First-principles data

Compound  Space group  System  Theory  Result
(20$\bar{2}$1) Zr$_2$Be$_4$H$_3$ surface  P6/mmm, No. 191  alternate slab termination  r2SCAN  work function 4.23 eV
KMgP  P4/nmm, No. 129  -  r2SCAN  mean electron effective mass 0.25 m_e
InAl$_3$Ga$_2$N$_6$  Cm, No. 8  (001) plane strained biaxially by +3%, remaining dimensions unchanged  r2SCAN  lowest optical phonon at the zone centre (negative if imaginary) 144.0 cm⁻¹; mean electronic relative permittivity 5.221; long-wavelength refractive index (mean over directions) 2.285
BiCu$_2$VO$_6$  P$\bar{1}$, No. 2  -  r²SCAN shifted to the HSE06 gap  refractive index at 589 nm (at 39° from b) 2.17; refractive index at 589 nm (at 29° from c) 2.32; refractive index at 589 nm (along a) 2.36
Na$_3$RuO$_4$  P2/c, No. 13  double counting: following, bands: pbesol, kelvin: 600  PBEsol+DMFT at 600 K  magnetic ions' share of the states at the poorer edge of the gap by DMFT, taken as 0 if there is no gap or a wide band sets it 52 %
(001) La$_3$Zn$_2$ surface  I4/mmm, No. 139  9.5 Å thick film  vdW-DF3-opt2  surface energy 0.82 J/m2
orthorhombic LaInO$_3$  -  -  r2SCAN  bulk modulus 159 GPa
monoclinic As$_2$Se$_3$(010) deposited on tetragonal Pb$_2$ZrTiO$_6$(110) [perovskite (100)]  -  -  r²SCAN+rVV10  work of separation 0.44 J/m²; shortest distance across 2.85 Å; interface dipole -0.40 eV